- Ga2Cu2TeS3 (C2, monoclinic): r²SCAN powder d 38.9 pm/V, largest d with pump and harmonic polarised alike 68.4 pm/V, Miller ratio 0.090 pm/V
- MgCrVF6 (Pmn21): r²SCAN theoretical band gap 0.98 eV
- Ge4Te3S (R3m, rhombohedral): HSE06 theoretical least direct gap 0.49 eV
- Mn2CaRbI8 (P-3, trigonal): r2SCAN+U+rVV10 nearest neighbours (Mn–I) 2.66 Å, nearest neighbours (Ca–I) 3.09 Å, nearest neighbours (Rb–I) 4.19 Å
- HgAgSbSe2 (P21/m, monoclinic): HSE06 + spin-orbit coupling undoped Seebeck coefficient (best conducting, 600 K) -368 μV/K, undoped Seebeck coefficient (best conducting, 900 K) -299 μV/K, undoped Seebeck coefficient (second, 600 K) 248 μV/K, undoped Seebeck coefficient (second, 900 K) 201 μV/K
- rock-salt PbTe (Fm-3m): HSE06 with spin-orbit coupling where it matters, over all directions mean electron mass 0.05 m_e; vs measured: electron mass = 0.21 m_e (halite, density-of-states)
- VRh2Zn (Fm-3m): r²SCAN colour CIELAB (L*) 79, colour CIELAB (a*) 1, colour CIELAB (b*) -6, colour CIELAB (C*) 6
- RhGeO4 (I41md): HSE06 sizes of the largest moments within atomic spheres (Rh) 0.52 μB, sizes of the largest moments within atomic spheres (O) 0.14 μB
- SrAlF5 (P21/c), S on F's site, site 4e at 0.22 0.61 0.85: HSE06 (remark: further charges may be stable) transition level above valence band (0/-1) 5.33 eV, transition level below conduction band (0/-1) 4.49 eV
- Hf6NbIr5 (Cmmm): r²SCAN energy of formation -0.87 eV/atom
- PbSe(110)/RbDyS2(10-14) heterointerface: r2SCAN+rVV10 with HSE06 band edges (remark: 4f levels left out) valence offset (film less substrate) 1.18 eV
- Zn5AgCu (P4/mmm, tetragonal): r²SCAN field gradient Vzz (Cu) 2.06 ×10²¹ V/m², field gradient's asymmetry (Cu) 0.00, quadrupole coupling size (Cu) 10.9 MHz, highest NQR line (Cu) 5.47 MHz
- AgBiO2 (P63/mmc): r2SCAN shifted to the HSE06 gap + spin-orbit coupling theoretical onset above band gap 1.55 eV, onset of direct absorption at 10 per μm 3.01 eV, direct absorption at 589 nm 0.00 per μm, efficiency of an ideal solar cell 0.5 μm thick by direct absorption 2.6 %
- Sc8IrSn2 (C2/m): r²SCAN electrons per atom (filled shells, Sn 5p) 3.5, band centre from the Fermi level (filled shells, Sn 5p) -2.66 eV
- InKSTe (Cc, monoclinic), cell parameters taken from AgInSTe: BEEF-vdW theoretical band gap 1.20 eV
- Ni2TlSe2 (I4/mmm, tetragonal): r²SCAN interband ε2 (3 eV) 7.8, interband ε2 (5 eV) 3.8
- glassy germanium-selenium (45 at.% Ge and 55 at.% Se): r²SCAN (remark: a learned potential made the glass) static dielectric constant 18.364
- La2BiCuS5 (Pnma): r²SCAN mean Bader basin volume (La) 20.7 Å³, mean Bader basin volume (Bi) 21.3 Å³, mean Bader basin volume (Cu) 13.3 Å³, mean Bader basin volume (S) 25.9 Å³
- Cr3Si-type Nb3Si: r²SCAN shear modulus 79 GPa, Young's modulus 208 GPa
- AgYSrTe3 (Cmcm, orthorhombic), (011) surface, Ag-terminated, with Te beneath, from the bulk band edges: r2SCAN+rVV10 surface ionization energy 5.26 eV
- pyrochlore La2Hf2O7 (Fd-3m): r²SCAN density 7.93 g/cm³, energy above competing phases -70 meV/atom, cohesive energy 7.53 eV/atom; vs measured: density = 7.84 g/cm³ (pyrochlore)
- TaZn2N3 (Cmc21, orthorhombic): HSE06 volume 12.7 Å³/atom
- C7H13N3O3 (P-1, triclinic): r2SCAN+rVV10 mean Bader basin volume (C) 6.9 Å³, mean Bader basin volume (H) 5.2 Å³, mean Bader basin volume (O) 16.5 Å³, mean Bader basin volume (N) 12.9 Å³
- SnAs3 (R-3m, rhombohedral): r²SCAN states at Fermi level with spin-orbit coupling 0.22 per eV per atom